Simulation summary

Compound & Symmetry & System & Functional & Remark & Result \\
\hline
Sr2GaSn & Amm2 & - & PBEsol & - & min. optical phonon freq. at Γ (imag. as negative) 83.03 cm⁻¹ \\
Al3In2P4Sb & R3m, rhombohedral & (11-20) in-plane biaxial strain of -1% & PBEsol & - & min. optical phonon freq. at Γ (imag. as negative) 39.32 cm⁻¹ \\
Hf2Ti3ZrN6 & P-3m1 & - & PET-MAD-S 1.6 (machine-learned potential) & - & min. optical phonon freq. at Γ (imag. as negative) 77.07 cm⁻¹ \\
AgMg2Y3 & P4/mmm, tetragonal & - & PET-OMat-S (machine-learned potential) & - & min. optical phonon freq. at Γ (imag. as negative) 69.03 cm⁻¹ \\
Hg2Mg2S3Se & R3m, rhombohedral & - & PBEsol & - & min. optical phonon freq. at Γ (imag. as negative) 23.05 cm⁻¹; photon energy at which the absorption coefficient reaches 10 μm⁻¹ 2.154 eV; reflectance (589 nm) 23.59 %; n(589 nm) 2.811; imaginary part of the refractive index at 589 nm 0.438; n(193 nm) 2.283 \\
SnTi6Zn & Pm-3, cubic & - & HSEsol & - & min. optical phonon freq. at Γ (imag. as negative) 121.9 cm⁻¹ \\
ZrSnTe4 & P2/m & - & HSE06+D3(BJ) & - & min. optical phonon freq. at Γ (imag. as negative) 29.40 cm⁻¹ \\
PtS3TeTi & P3m1, trigonal & with the lattice vectors of ZrPtS3Te & HSE06+D3(BJ) & doubtful & min. optical phonon freq. at Γ (imag. as negative) 32.98 cm⁻¹ \\
BaO8P2Ti & P-3m1, trigonal & - & HSE06 & - & min. optical phonon freq. at Γ (imag. as negative) -77.63 cm⁻¹ \\
CGeTi3 & Cmcm, orthorhombic & - & PBEsol & - & min. optical phonon freq. at Γ (imag. as negative) 143.8 cm⁻¹ \\
Ca2Cr2O5 & P4/mmm, tetragonal & - & PBEsol & not the ground state & min. optical phonon freq. at Γ (imag. as negative) -91.31 cm⁻¹ \\
IrCo4Rh2 & R3m & - & MACE-MPA-0 (machine-learned potential) & - & min. optical phonon freq. at Γ (imag. as negative) 54.75 cm⁻¹ \\
Ge3Si4 & R-3m, rhombohedral & - & r2SCAN & - & min. optical phonon freq. at Γ (imag. as negative) 49.86 cm⁻¹; average κL at room temperature 76.21 W/(m K); basal-plane (⊥ c) lattice thermal conductivity at room temperature 84.11 W/(m K); c-axis component of the lattice thermal conductivity tensor at room temperature 60.41 W/(m K); isotopically pure lattice thermal conductivity κ_pure at room temperature, averaged over x, y and z 89.10 W/(m K) \\
Zn2SSe & I-42d & +0.5% biaxial strain in the (110) plane & Stillinger-Weber (force field) & - & min. optical phonon freq. at Γ (imag. as negative) 122.5 cm⁻¹ \\
AlAuSe4Si & I-4, tetragonal & - & HSE12 & - & min. optical phonon freq. at Γ (imag. as negative) 35.65 cm⁻¹ \\
Na3In2GaO6 & P-31m & +2% uniaxial strain along [0001] & PBEsol & - & min. optical phonon freq. at Γ (imag. as negative) 72.44 cm⁻¹; ⟨ε∞⟩ 3.852; mean long-wavelength refractive index 1.962; signed birefringence (nε − nω) -0.220 \\